First-principles data

| Formula | Space group | Theory | Result |
|---|---|---|---|
| Ti2Cu5I13 | P1 | r2SCAN+rVV10 | volume of the unit cell (20 atoms) 625.2 Å³ |
| SnZr3 | P63/mmc | HSE06 | cell volume 177.3 Å³; number of atoms in the cell 8; volume per atom 22.17 Å³ |
| alpha-Ti | P63/mmc | PBE | unit-cell volume 34.81 Å³; number of atoms in the cell 2 |
| Ga3Ca4Ge | Pmm2 | SevenNet-0 (machine-learned potential) | unit cell volume (Z = 1) 210.5 Å³ |
| TaAuS2 | P-6m2 | r²SCAN | unit cell volume 74.28 Å³; number of atoms in the cell 4 |
| BiAcPo | I4/mmm | r²SCAN | cell volume V (12 atoms) 444.7 Å³ |
| Al2Ag3Ni2Cu | Pmm2 | PBEsol | conventional cell volume 110.0 Å³; number of atoms in the cell 8; volume per atom 13.75 Å³ |
| Nb5TaO15 | P1 | SevenNet-0+D3(BJ) (machine-learned potential) | unit cell volume 278.0 Å³; number of atoms in the cell 21 |
| Ga4NAs3 | Cm | GFN1-xTB (tight binding) | volume of the conventional unit cell 333.2 Å³; number of atoms in the cell 16 |
| GaScO3 | R32 | PBE | unit cell volume (hexagonal axes) 330.0 Å³; number of atoms in the cell 30 |
| HgCd4SeTe4 | I-4m2 | r2SCAN+rVV10+SOC | conventional cell volume 664.8 Å³; number of formula units Z 2 |
| PbMg | R-3m | r²SCAN | cell volume (hexagonal axes) 156.3 Å³; number of atoms in the cell 6 |
| Ta2YLaO8 | P2 | PBE | unit cell volume 159.2 Å³; number of atoms in the cell 12; volume per atom 13.27 Å³ |
| barite-type barium selenate | - | r2SCANh | unit cell volume (Z = 4) 378.2 Å³ |
| Ru2N | Pnnm | r2SCAN+SOC | unit-cell volume (Z = 2) 68.98 Å³ |
| In2F3 | C2/m | r²SCAN | conventional cell volume (Z = 4) 359.8 Å³ |